Calculated properties

Calculations on V6InSn (Pm-3) with PBEsol yield a density of states within about 0.2 eV of the Fermi energy of 1.811 states/eV per atom. Calculations on RhSn2 (I4/mcm) with r2SCAN yield a formation energy per atom of -0.4 eV atom⁻¹. With HSE06 + spin-orbit coupling, we obtain for holes in Ba2ZnO3 (C2/c) (remark: The holes are so heavy that they may hop rather than move in bands, which the calculation assumes) a maximum power factor divided by relaxation time at 300 K of 13 ×10¹⁰ W/(m K² s), a maximum power factor divided by relaxation time at 600 K of 17 ×10¹⁰ W/(m K² s) and a maximum power factor divided by relaxation time at 900 K of 18 ×10¹⁰ W/(m K² s). Calculations on La2NiRhO6 (P2_1/c) with r2SCAN yield a net spin moment of 0.0 μ_B/atom. With r2SCAN, we obtain for MgGaAlO4 (P4_122) an average Bader volume per Mg atom of 4.3 Å^3, an average Bader volume per Ga atom of 6.8 Å^3, an average Bader volume per Al atom of 3.7 Å^3 and an average Bader volume per O atom of 13.3 Å^3. With r2SCAN, we obtain for ThHg3 (P6_3/mmc) a net spin moment of 0.0 μ_B/atom. Calculations on GeSi2N4 (Fd-3m) with HSE06+BSE yield a refractive index at 589 nm including excitonic effects of 2.335. Calculations on HfZrAuC (R3m) with r2SCAN yield an average Bader volume per Hf atom of 12.8 Å^3, an average Bader volume per Zr atom of 14.2 Å^3, an average Bader volume per Au atom of 25.8 Å^3 and an average Bader volume per C atom of 14.1 Å^3. With r2SCAN+rVV10, we obtain for SrH2(100) [Pnma] covered by Ag(111) [Fm-3m], lattice match 2 (remark: this method failed a lab check: work of separation) a work of separation of 0.970 J/m². With PBEsol, we obtain for C substituting for O (4-fold site) in MgCu2O3 (Pmmn) (1 in 24) an energy of substitution of 5.9 eV. With r2SCAN+rVV10, we obtain for Ca2Bi (I4/mmm) (T/K = 600) a phonon frequency below which 50% of the heat is carried of 36 cm^-1 and a phonon frequency below which 90% of the heat is carried of 177 cm^-1. With r2SCAN+rVV10, we obtain for BaGeTe2 (C2/c) an energy separation between the two highest valence bands of 0.03 eV.